Task: estimate the HSE result for oxygen substituting for arsenic adjacent to boron substituting for gallium in zinc-blende GaAs (remark: shallow levels aren't counted).
Answer: highest charge state in which the defect is stable 1 e

Q: What does r²SCAN+rVV10 give for BaInAlTe4 in P4/nbm?
A: The convex hull distance ΔE_hull is 3 meV/atom, the atomization energy per atom is 3.67 eV atom⁻¹, the volumetric mass density is 5.05 g/cc and the formation energy with SOC is -0.999 eV atom⁻¹.